Within r²SCAN, monoclinic Zn$_{3}$Rh$_{2}$TiO$_{8}$ (C2/m) is found to have a net magnetic moment of 0.00 μB per formula unit. Within r²SCAN, tetragonal Ti$_{4}$NbC$_{4}$ (I4/m) is found to have a total spin moment of 0.00 μB/formula unit. orthorhombic Ti$_{2}$FeCo$_{2}$Ga (Cmcm) was studied in GGA-PBEsol (remark: another spin order may be lower), where its magnetic moment per formula unit equals 2.22 μB. Within HSE06, rhombohedral AgSmO$_{2}$ (R-3m) (remark: other calculations of this phase find no net moment) is found to have a magnetic moment of 5.0 μB/formula unit. hexagonal Hf$_{2}$Mn$_{3}$CuBi$_{3}$ (P6$_{3}$/mcm) was studied in GGA-PBE (remark: another spin order may be lower), where its net magnetic moment equals 9.93 μB per formula unit. orthorhombic Co$_{2}$HfGe (Pnma) was studied in r²SCAN, where its net magnetic moment equals 0.00 μB per formula unit. rhombohedral Cd$_{3}$SiO$_{5}$ (R3m) was studied in HSE06, where its total spin moment per formula unit equals 0.00 μB. KBiTe2 (R-3m) was studied in r²SCAN, where its total spin moment equals 0.00 μB per formula unit. tetragonal Mg$_{2}$Ni$_{3}$Cd$_{3}$ (P4/mmm) was studied in GGA-PBEsol, where its net moment per formula unit equals 0.00 μB. Sn2OF5 (C2/m) was studied in GGA-PBE, where its magnetic moment equals 0.00 μB per formula unit. tetragonal YFe$_{2}$Ge$_{2}$ (I4/mmm) was studied in r²SCAN, where its magnetic moment equals 4.59 μB/formula unit. Within r²SCAN, Sr3Te2O9 (P63/mmc) is found to have a magnetic moment of 0.00 μB per formula unit.